First-principles data

Compound  Space group  System  Theory  Remark  Result
TaRb₂SBr₅  I4mm  -  EV93  doubtful  harmonic mean of the directional hole effective masses 1.591 m0
C18H16Cl2N4O2S2  P-1  -  r2SCAN+rVV10  -  harmonic mean of the directional hole effective masses 7.390 m0
changchengite (BiIrS)  -  -1.2% [001] uniaxial strain  HSE  doubtful  harmonic mean of the directional hole effective masses 0.361 m0
PdNa₂ClBr₃  Amm2  -  r²SCAN  doubtful  harmonic mean of the directional hole effective masses 2.179 m0
ZnNaAsO₄  I4̄  -  WC  doubtful  harmonic mean of the directional hole effective masses 6.364 m0
ScLuH₂O₂Se₂  Pm  -  GGA-PBEsol  -  harmonic mean of the directional hole effective masses 0.658 m0; E_mix (ref. LuHOSe and ScHOSe, both P21/m) 5.928 meV atom⁻¹
AlGa₃PAs₃  P3m1  +2% (101̄0) biaxial strain  PBEsol+SOC  -  harmonic mean of the directional hole effective masses 0.114 m0
Na2Au2SeS5  C2  -  BLYP  -  harmonic mean of the directional hole effective masses 1.416 m0